## Rh₂ScSr (space group P4/mmm)
r2SCAN results
unit cell volume: 78.16 Å³
number of formula units Z: 1

## orthorhombic ZnSnN2 (space group Pna21)
PET-OMAD-S (machine-learned potential) results
conventional cell volume (Z = 4): 214.6 Å³

## MoTa₃N₂ (space group P3m1)
HSE06 results
volume of the unit cell (Z = 1): 77.97 Å³

## Ag₂O (space group Pmmm)
PBE results
unit cell volume: 89.88 Å³
number of atoms in the cell: 6

## Na₄TeO₅ (space group P1̄)
r2SCAN results
volume of the unit cell (Z = 2): 242.6 Å³

## PdLi₂O₂ (space group C2)
PBE results
unit cell volume (Z = 4): 216.1 Å³

## LaRu2SiP (space group I4mm)
r2SCAN results
unit cell volume (10 atoms): 174.3 Å³

## Ag₄OS (space group P4̄3m)
MACE-MPA-0 (machine-learned potential) results
cell volume (Z = 1): 135.3 Å³
volume per atom: 22.55 Å³

## InBi (space group Fm-3m)
r2SCAN+rVV10 results
cell volume: 241.3 Å³
number of atoms in the cell: 8
volume per atom: 30.17 Å³

## FeV (space group Pm3̄m)
PBE results
cell volume: 24.10 Å³
number of atoms in the cell: 2
volume per atom: 12.05 Å³

## HfZnCu₂Se₄ (space group I4̄)
r2SCAN results
unit cell volume (Z = 2): 367.1 Å³

## DyTi2In4 (space group I4/mmm)
PBEsol results
unit-cell volume: 297.8 Å³
number of formula units Z: 2

## Li2PdAu (space group Fm-3m)
PBE results
unit cell volume (Z = 4): 227.6 Å³
volume per atom: 14.22 Å³

## Ra₂SeBr₂ (space group P3̄m1)
r2SCAN+rVV10 results
cell volume: 197.7 Å³
number of formula units Z: 1

## Bi₃Ca₅ (space group P6₃/mcm)
PET-OMAD-S (machine-learned potential) results
cell volume (Z = 2): 502.5 Å³

## Al₂GaAs₂Sb (space group Cm)
PET-OMat-S (machine-learned potential) results
cell volume (12 atoms): 308.3 Å³
volume per atom: 25.69 Å³

## Fe₄HfSi₂ (space group Pnnm)
r2SCAN results
cell volume V: 181.7 Å³
number of atoms in the cell: 14
volume per atom: 12.98 Å³

## Li₂KBr₃ (space group Immm)
r2SCAN+rVV10 results
cell volume V: 308.5 Å³
number of atoms in the cell: 12
volume per atom: 25.71 Å³

## Sn₄WTi (space group Fdd2)
PBEsol results
cell volume (48 atoms): 998.8 Å³

## Mg₈Ca₃Sr (space group P3m1)
PBEsol results
unit cell volume: 339.8 Å³
number of formula units Z: 1

## AuPt (space group P4/mmm)
PBEsol results
cell volume (2 atoms): 32.09 Å³

## zircon-type ScVO4 (space group I41/amd)
r2SCAN+rVV10 results
cell volume V: 278.9 Å³
number of atoms in the cell: 24
volume per atom: 11.62 Å³

## SrSiAs₂ (space group I4̄2d)
PBEsol results
unit cell volume (Z = 4): 395.6 Å³

## Hf₃Ba₃As₂P₄ (space group P1̄)
PET-OMat-S (machine-learned potential) results
volume of the conventional unit cell (Z = 1): 305.7 Å³

## MnCuK₃O₄ (space group Cmcm)
PBE+U results
cell volume (36 atoms): 645.5 Å³

## Au₃AgTa₆ (space group Amm2)
EAM (force field) results
remark: doubtful: it relaxed to a cell whose proportions differ from the given one's by over 8%
unit cell volume: 364.5 Å³
number of formula units Z: 2

## AgSr₂O₃ (space group Immm)
r2SCAN results
unit-cell volume: 187.9 Å³
number of atoms in the cell: 12

## NpScLi₂F₈ (space group C2)
r2SCAN results
volume of the unit cell: 285.4 Å³
number of atoms in the cell: 24
volume per atom: 11.89 Å³

## MoPt2-type Pt₂V
revPBE results
cell volume V (Z = 2): 89.34 Å³

## hexagonal perovskite Ta₄Ba₅O₁₅
r2SCAN results
cell volume (Z = 1): 345.1 Å³
volume per atom: 14.38 Å³

## BiGa2AlP4 (space group Pm)
PBE results
unit cell volume: 185.9 Å³
number of atoms in the cell: 8

## FeSrBa₂Se₆ (space group I4/m)
PBEsol results
cell volume V: 561.0 Å³
number of formula units Z: 2